Computed values

| compound | symmetry | method | result |
|---|---|---|---|
| Au8InSn2 | C2/m | HSE03 | cell volume V (Z = 2) 421.6 Å³ |
| Cl7 I1 S1 | Cm, #8 | r2SCAN+rVV10 | cell volume V (18 atoms) 560.9 Å³ |
| Al2S2BrI | Pmm2 | optB88-vdW | cell volume V 149.1 Å³; number of formula units Z 1 |
| Cs3TaS2Se2 | Fmm2 | GGA-PBEsol | cell volume V (32 atoms) 1202 Å³ |
| Au3Ag2Sn | R32 | TM | cell volume V (hexagonal axes) 319.1 Å³; number of formula units Z 3; volume per atom 17.73 Å³ |
| K4Li2TlP3 (potassium lithium thallium phosphide) | Fmm2, #42 | r2SCAN+rVV10 | cell volume V (40 atoms) 1090 Å³ |
| IrGaO4 | I41md | LDA | cell volume V (24 atoms) 242.1 Å³ |
| LaYHfSe5 (lanthanum yttrium hafnium selenide) | P2_1/c, #14 | r2SCAN+rVV10 | cell volume V (Z = 4) 764.5 Å³ |
| marcasite-type OsTe2 | - | GGA-PBEsol | cell volume V 136.6 Å³; number of formula units Z 2 |
| S1 Se1 Sn2 | Pm, #6 | LDA | cell volume V 95.29 Å³; number of formula units Z 1 |
| LaSb2 (lanthanum antimonide) | Cmmm, #65 | SevenNet-l3i5 (machine-learned potential) | cell volume V (12 atoms) 356.9 Å³; volume per atom 29.74 Å³ |
| intermetallic Ca3Zn3Cd | Imm2, #44 | GGA-PBEsol | cell volume V (Z = 2) 342.1 Å³ |